Task: estimate the r2SCAN+SOC result for HfZnCuAl (F-43m) (remark: doubtful).
Answer: density of states within about 0.2 eV of the Fermi level 0.272 states/eV per atom and mean Fermi velocity 5.479 10⁵ m/s

Task: estimate the r2SCAN+rVV10 result for C6H4O2NCl (P-1).
Answer: mean Bader basin volume (C) 8.8 Å³, mean Bader basin volume (H) 4.6 Å³, mean Bader basin volume (O) 16.6 Å³, mean Bader basin volume (N) 15.0 Å³ and mean Bader basin volume (Cl) 29.3 Å³

Task: estimate the DFT-r2SCAN result for the (105) surface of KLa2Sc2Ru2As2O5 (I4/mmm).
Answer: work function 2.29 eV

Task: estimate the DFT-r2SCAN result for the titanium zinc boride Ti2ZnB2 (Cmmm).
Answer: phonon-limited resistivity at 300 K along the best direction in r2SCAN 12.49 μΩ cm

Task: estimate the DFT-r2SCAN result for Mo3Ir (Pm-3n).
Answer: density 13.01 g/cm³, cohesive energy 6.10 eV/atom and states at Fermi level 1.099 per eV per atom

Q: What does HSE06 + SOC give for n-type carriers in barium palladium oxide Ba2PdO3 (Immm)?
A: The highest power factor over relaxation time (300 K) is 15 ×10¹⁰ W/(m K² s), the highest power factor over relaxation time (600 K) is 43 ×10¹⁰ W/(m K² s) and the highest power factor over relaxation time (900 K) is 68 ×10¹⁰ W/(m K² s).

Q: What does PBEsol+DMFT at 600 K with U = 4.1 eV and a fixed double counting give for Hf2Ti5 (R-3m) (u: 4.1, double counting: fixed, bands: pbesol, kelvin: 600)?
A: The magnetic ions' share of the states at the poorer edge of the gap by DMFT, taken as 0 if there is no gap or a wide band sets it is 0.00 %.

Q: What does DFT-r2SCAN give for the (110) facet of BBaLaS4 (P2_1/m) (terminated by B over half a layer of S and S, from the bulk band edges)?
A: The surface ionization energy is 6.08 eV.